First-principles data

RbAlC$_{2}$O$_{6}$ in R$\bar{3}$ by PET-OMat-S (machine-learned potential) → cell volume V (hexagonal axes, Z = 3) 378.9 Å³
TiSi$_{3}$O$_{8}$ in P3m1 by r2SCAN → cell volume (12 atoms) 223.2 Å³, volume per atom 18.60 Å³
CsSrNpCl$_{6}$ in P$\bar{3}$1c by r²SCAN+rVV10 → cell volume 673.4 Å³, number of formula units Z 2, volume per atom 37.41 Å³
rock-salt ZrN in Fm$\bar{3}$m by PBEsol → unit cell volume 94.47 Å³, number of formula units Z 4, volume per atom 11.81 Å³
InGaAlBP$_{4}$ in I$\bar{4}$ by r2SCAN → volume of the unit cell 304.3 Å³, number of formula units Z 2
HfPd3 in R-3m by r2SCAN → volume of the unit cell (hexagonal axes, 36 atoms) 568.4 Å³
Ru3Al2Si in P2/m by PBEsol → cell volume V (Z = 1) 76.88 Å³
SiBiTe$_{3}$ in P$\bar{3}$1m by vdW-DF-C09 → unit cell volume (10 atoms) 327.8 Å³